DFT results

Q: What does r2SCAN give for InMg4Ba [Cmcm, No. 63]?
A: The Re ε_r at 633 nm wavelength is -5.2 and the ε_2 at 633 nm is 22.

Task: estimate the PBEsol+D3(BJ) result for Zn7Se4S2Te [Cm, No. 8].
Answer: conduction-band effective mass 0.11 m_e

Q: What does r2SCAN give for Cu and Sr on each other's sites in Sr3CuIrO6 [C2/c] (charge: 0) (remark: ends as another defect, in which an exchanged atom lies far from the site that it was given)?
A: The swap energy ΔE_swap for two nearby atoms is 1.68 eV.

Q: What does r2SCAN give for Nb5O9 [P-1, No. 2]?
A: The bulk elastic modulus is 194 GPa.